Calculated properties

| Formula | Space group | Case | Theory | Maximum distance from Sn to its first-shell neighbors [Å] | Strain along the (001) plane normal [%] |
|---|---|---|---|---|---|
| Cu4ZnCdSn2S8 | C2 | +1% biaxial strain in the (001) plane | HSE06 | 2.444 | -0.749 |